DFT results

| compound | space group | theory | result |
|---|---|---|---|
| K3NaAu2As2 | P21/m | r²SCAN+rVV10 | conventional cell volume 433.0 Å³; number of formula units Z 2 |
| Co-Ni-Pt-Cu compound Co4NiPtCu2 | P2/m | r2SCAN meta-GGA | conventional cell volume (8 atoms) 93.93 Å³; volume per atom 11.74 Å³ |
| FeRh3Al2 | P4/mmm | DFT (PBEsol) | conventional cell volume (6 atoms) 78.39 Å³ |
| NiGeO2 | P4/nmm | DFT-LDA | conventional cell volume 92.39 Å³; number of formula units Z 2 |
| B2 IrAl | - | SCAN | conventional cell volume 26.18 Å³; number of formula units Z 1 |
| Cs2PbCl6 | P-3m1 | r²SCAN+rVV10 | conventional cell volume (Z = 1) 275.7 Å³ |
| Al(CN2)(NH2) | I212121 | DFT (PBE) | conventional cell volume 457.0 Å³; number of atoms in the cell 28 |
| Dy2Gd2B5 (dysprosium gadolinium boride) | Pbam | PBE+U | conventional cell volume (Z = 2) 336.6 Å³ |
| In7AlN8 | P-42m | PET-OMat-S (machine-learned potential) | conventional cell volume 244.8 Å³; number of atoms in the cell 16 |
| Sc2HfNi4Si4 | Immm | r2SCAN meta-GGA | conventional cell volume 306.5 Å³; number of atoms in the cell 22 |
| Ag2AuCl3 (silver gold chloride) | P-3m1 | SevenNet-l3i5 (machine-learned potential) | conventional cell volume (Z = 1) 132.2 Å³ |
| BaMnO4 (barium manganese oxide) | Pnma | r2SCAN meta-GGA | conventional cell volume 364.3 Å³; number of formula units Z 4; volume per atom 15.18 Å³ |
| BaAg2S2 | I41/amd | DFT (PBEsol) | conventional cell volume 512.0 Å³; number of atoms in the cell 20 |
| Nb5CoSi2 (niobium cobalt silicide) | P-4m2 | PET-OMat-S (machine-learned potential) | conventional cell volume (Z = 1) 127.7 Å³ |
| Zr2Ta3Si4 (zirconium tantalum silicide) | P21/c | HSE06 hybrid DFT | conventional cell volume 295.4 Å³; number of formula units Z 2 |
| Lu2RhCuGe4 (lutetium rhodium copper germanide) | Amm2 | MACE-MPA-0 (machine-learned potential) | conventional cell volume (Z = 2) 294.4 Å³ |
| CsRbHgTe (cesium rubidium mercury telluride) | I-4m2 | r2SCAN meta-GGA | conventional cell volume 343.5 Å³; number of atoms in the cell 8 |
| YAgTe2 | P-3m1 | AM05 | conventional cell volume (4 atoms) 109.8 Å³; volume per atom 27.44 Å³ |
| Ba6RhPd | C2/m | r²SCAN+rVV10 | conventional cell volume 768.5 Å³; number of formula units Z 2; volume per atom 48.03 Å³ |
| Al15 As4 Mn1 Sb12 | R3m | r²SCAN+rVV10 | conventional cell volume (hexagonal axes) 2640 Å³; number of atoms in the cell 96 |
| Hf-V-Ru-Ni compound HfVRuNi | P4mm | DFT (PBEsol) | conventional cell volume 56.96 Å³; number of formula units Z 1 |
| TbCoC (terbium cobalt carbide) | P42/mmc | r2SCAN meta-GGA | conventional cell volume (6 atoms) 92.16 Å³ |
| ordered InP0.5Sb0.5 | P3m1 | DFT-LDA | conventional cell volume 116.6 Å³; number of atoms in the cell 4 |
| AgCrTiS4 (silver chromium titanium sulfide) | Cm | r2SCAN meta-GGA | conventional cell volume (14 atoms) 265.0 Å³ |
| CsBeH3 (cesium beryllium hydride) | Pmmn | r²SCAN+rVV10 | conventional cell volume (10 atoms) 168.5 Å³; volume per atom 16.85 Å³ |
| CuIn2AsSe2 | I-4m2 | PBEsol0 | conventional cell volume (12 atoms) 301.0 Å³ |
| lautite (CuAsS) | - | DFT-LDA | conventional cell volume (12 atoms) 221.4 Å³; volume per atom 18.45 Å³ |
| PmYO3 (promethium yttrium oxide) | Cm | r2SCAN meta-GGA | conventional cell volume 435.3 Å³; number of formula units Z 6 |
| CsNa3BaO3 | Imm2 | r2SCAN meta-GGA | conventional cell volume (Z = 2) 311.8 Å³; volume per atom 19.49 Å³ |
| SnZrI6 (tin zirconium iodide) | R-3 | HSEsol | conventional cell volume (hexagonal axes, Z = 3) 935.6 Å³ |
| Np2 O2 Te1 | I4/mmm | DFT (PBE) | conventional cell volume 196.0 Å³; number of atoms in the cell 10 |
| Al1 Ge1 S1 | R-3m | r2SCAN meta-GGA | conventional cell volume (hexagonal axes, Z = 6) 409.7 Å³; volume per atom 22.76 Å³ |